With r2SCAN meta-GGA, we obtain for orthorhombic Na2SrGeS4 [#42] a unit cell volume (Z = 4) of 729.6 Å³. Calculations on tetragonal Na2TiFCl4 [#123] with r2SCAN meta-GGA yield a conventional cell volume (Z = 1) of 184.8 Å³ and a volume per atom of 23.10 Å³. Calculations on orthorhombic Cd3S2Se [#44] with r2SCAN meta-GGA yield a unit-cell volume (Z = 2) of 317.8 Å³. With BLYP, we obtain for tetragonal RuIrO4 [#109] a volume of the unit cell (Z = 4) of 267.8 Å³ and a volume per atom of 11.16 Å³. Calculations on cubic BaSrLaFeO6 [#216] with MACE-MPA-0 (machine-learned potential) (remark: not the ground state) yield a conventional cell volume of 597.1 Å³ and a number of formula units Z of 4. Calculations on rhombohedral In2Al5Sb7 [#160] with GAM yield a cell volume V (hexagonal axes, 42 atoms) of 1381 Å³ and a volume per atom of 32.88 Å³. With r2SCAN meta-GGA, we obtain for tetragonal HfNbMo [#107] a unit cell volume (6 atoms) of 110.0 Å³. Calculations on rhombohedral TlPbZrNbO6 [#160] with HSE06 hybrid DFT yield a unit cell volume (hexagonal axes) of 422.4 Å³, a number of atoms in the cell of 30 and a volume per atom of 14.08 Å³. With DFT (PBEsol), we obtain for tetragonal EuRu2As2 [#139] a cell volume of 179.1 Å³, a number of formula units Z of 2 and a volume per atom of 17.91 Å³. With r2SCAN+rVV10, we obtain for tetragonal Nb7C [#139] a cell volume V of 263.2 Å³, a number of atoms in the cell of 16 and a volume per atom of 16.45 Å³. Calculations on orthorhombic Ag2ZnGeS2Se2 [#42] with DFT (PBEsol) yield a conventional cell volume (Z = 4) of 719.3 Å³ and a volume per atom of 22.48 Å³. Calculations on cubic perovskite CaHfO3 with SevenNet-l3i5 (machine-learned potential) yield a volume of the unit cell of 69.13 Å³ and a number of formula units Z of 1. With r2SCANh, we obtain for spinel Sn3N4 [Fd-3m] a conventional cell volume (56 atoms) of 729.1 Å³. Calculations on monoclinic PbCN2 [#11] with r2SCAN+rVV10 yield a unit cell volume (8 atoms) of 129.8 Å³. Calculations on GaB2P2Sb [P3m1] with DFT (PBEsol) yield a volume of the unit cell of 98.79 Å³ and a number of formula units Z of 1. With SCAN+rVV10, we obtain for PbSn5Se6 [C2/m] a cell volume V of 652.9 Å³ and a number of atoms in the cell of 24.